DFT results

According to r²SCAN, BaCaOsO6 (P312) has an energy above the ground-state hull of 37 meV atom⁻¹, a cohesive energy of the solid of 5.31 eV per atom, a ρ_calc of 5.19 g cm⁻³ and a spin-orbit-corrected formation energy per atom of -2.052 eV per atom. At the r²SCAN+rVV10 level, chalcopyrite CuAlSe2 (I-42d) shows a ρ_calc of 4.83 g cm⁻³ and a cohesive energy of the solid of 4.06 eV per atom. Measurements on it find a density of 4.7 g/cm³ (chalcopyrite). At the r²SCAN level, Mo3ZnN6 (No. 160) shows a net magnetization of 0.00 μB per atom. According to r²SCAN, Ni4Cu3Si (I4/mmm) has a net magnetization of 0.00 μB per atom. At the vdW-DF3-opt2 level, the neutral F_i defect in ordered Sn0.4375Si0.0625Ge0.5 (No. 1) (supercell of 32 atoms) shows a calculated ε(lowest unoccupied) − ε(highest occupied) of 0.000 eV. According to r²SCAN+rVV10 with HSE06 band edges, an InGaN2(010) [Pmc2_1] [wurtzite (10-10)]/Si(100) [Fd-3m] junction, lattice match 2 has a valence band offset Ev(InGaN2) − Ev(Si) of -1.10 eV and a conduction band offset Ec(InGaN2) − Ec(Si) of -0.626 eV. According to r²SCAN+rVV10, a (100)-oriented BiAsTe3 surface (No. 11) (top layer Te, then AsTe) has a perpendicular relaxation of the outermost tellurium atoms away from the slab's central plane of 0.01 Å. According to MACE-MPA-0 (machine-learned potential), Ga2NiCoIr2FeHf (No. 24) has a compression modulus of 199 GPa.